When the 99Ru Mössbauer spectrum of LaRuPdGe2 (I-4m2) is calculated with DFT (r2SCAN), the Ru isomer shift δ (vs. Ru metal) is -0.51 mm/s, the Ru Mössbauer quadrupole coupling constant e²qQ is -0.41 mm/s, the main component Vzz of the EFG tensor at Ru is -5.36 ×10²¹ V/m² and the asymmetry parameter of the electric field gradient at Ru is 0.00.

When GaIrSe3 (P21/m) is calculated with r2SCAN+rVV10, the stiffness coefficient c46 is 3.3 GPa.

We ran DFT (r2SCAN) on YSc2Au6 (C2/m) and found that its mean Bader effective charge QB of Y is 1.80 e, its mean Bader effective charge QB of Sc is 1.69 e and its mean Bader effective charge QB of Au is -0.86 e.

We ran DFT (PBEsol) on CaY2O4 (Fd-3m) (using the CaLa2O4 cell parameters) and found that its mean nearest-neighbour distance is 2.379 Å and its average of the 6 shortest interatomic distances from the Y site is 2.365 Å.

We ran r2SCAN+rVV10 on a HfZn3(0001) slab (P63/mmc) and found that its specific surface energy is 1.8 J m⁻².

We ran DFT (PBEsol) on CaHF (F-43m) and found that its median optical excitation energy is 8.494 eV.

When Sc8Fe2Ag (Imm2) is calculated with DFT (r2SCAN), the stiffness coefficient c44 is 14.8 GPa, the stiffness coefficient c55 is 34.2 GPa and the stiffness coefficient c66 is 32.2 GPa.

When La5Zn2Sn (I4/mcm) is calculated with DFT (r2SCAN), the 5s orbital population per Sn atom (occupied states) is 1.4, the normalized first moment of the occupied Sn 5s projected density of states about EF is -6.98 eV, the 5p orbital population per Sn atom (occupied states) is 3.0 and the normalized first moment of the occupied Sn 5p projected density of states about EF is -1.65 eV.